Simulation summary

NbTe3 (Cmcm) | r²SCAN+rVV10 | conventional cell volume (16 atoms) 429.0 Å³
ScZrCu2 (P4/mmm) | r²SCAN | conventional cell volume 68.56 Å³ | number of formula units Z 1